Calculations on B(i) migration in FeB (iron monoboride) (#63) (path: the easiest that leads in all three directions) with r2SCAN on a learned potential's paths yield an E_m (3D) of 1.95 eV. With r2SCAN on a learned potential's paths, we obtain for Ca diffusion via vacancies in Ca12MgAg5 (#71) (path: the easiest that leads in all three directions) an E_m (3D) of 0.47 eV. Calculations on Pb diffusion via vacancies in α-lead(II) oxide (#129) (ion charge: 2, path: the easiest that leads in all three directions) with r2SCAN+rVV10 on a learned potential's paths yield an E_m (3D) of 2.09 eV. With r2SCAN+U on a learned potential's paths, we obtain for O diffusion via vacancies in monoclinic strontium iron tungstate (ion charge: -2, path: the easiest that leads in all three directions) an E_m (3D) of 1.15 eV.